crystal  symmetry  case  functional  remark  result
bixbyite scandium(III) oxide  -  migration of the Sn_Sc–V_Sc pair, q = -2  DFT (r2SCAN)  -  migration barrier (in all three dimensions) 2.79 eV; top of the highest hop in which the guest moves 2.79 eV
IrCuZnSn  I-4m2  -  DFT (PBEsol)  -  lowest optical phonon at the zone centre (negative if imaginary) 92.09 cm⁻¹
NiRuGaAl  Pmmm  -  DFT (r2SCAN)  -  field gradient Vzz (Al) 1.63 ×10²¹ V/m²; field gradient's asymmetry (Al) 0.24; quadrupole coupling size (Al) 5.79 MHz; highest NQR line (Al) 1.72 MHz
Na4Al3Ge3O12Cl sodalite  -  -  hybrid DFT (HSE06)  -  calculated band gap 6.00 eV
Ra2SnO4  I4/mmm  -  DFT (r2SCAN)  -  nearest neighbours (Sn–O) 2.06 Å; nearest neighbours (Ra–O) 2.80 Å
Y2TiRuSi2  P-4m2  -  DFT (r2SCAN)  -  states at the Fermi level 0.51 per eV per atom
MnIrAl2  I4/mmm  -  DFT (r2SCAN)  -  mean interband ε2 from 800 to 2500 nm 23
LaSbS  P21/m  -  r2SCAN+rVV10  -  energy of formation -1.85 eV per atom
TaRhPd6  I4/mmm  -  DFT (r2SCAN)  -  resistivity times mean free path along worst axis 18.1 ×10⁻¹⁶ Ω m²
VCr2C  Cmcm  -  DFT (r2SCAN)  -  net moment 0.00 μB per atom
CaCu2Ge2  I4/mmm  -  DFT (r2SCAN)  without LO-TO splitting  top optical phonon 227 cm⁻¹
CaHfS3  Pnma  -  DFT (r2SCAN)  -  shear modulus 44.8 GPa; Young's modulus 113 GPa; Poisson ratio 0.26; density 4.78 g/cm³; hydrostatic bulk modulus 77.0 GPa; universal anisotropy index 0.40
CaTi2O4  Cmcm  Ga_Ti defect, sublattice concentration 1/12  PET-OMAD-S (machine-learned potential)  -  substitution energy 3.19 eV
Cs3Mn2Cl7  I4/mmm  -  r2SCAN+U+rVV10 shifted to the HSE06 gap  -  onset of direct absorption at 1 per μm 5.64 eV; calculated onset above band gap 0.20 eV; onset of direct absorption at 10 per μm 5.77 eV; direct absorption at 589 nm 0.00 per μm; efficiency of an ideal solar cell 0.5 μm thick by direct absorption 0.0 %
AgAu2Cd4  R-3m  -  DFT (r2SCAN)  -  colour CIELAB (L*) 89; colour CIELAB (a*) 8; colour CIELAB (b*) 15; colour CIELAB (C*) 17
Y2Mg3SiGe  P-1  -  DFT (r2SCAN)  -  density 3.731 g/cm³; mean distance to the nearest neighbour 2.741 Å; lattice constant a 5.692 Å; lattice constant b 8.223 Å; lattice constant c 8.225 Å; mean distance from Si to its nearest neighbour 2.477 Å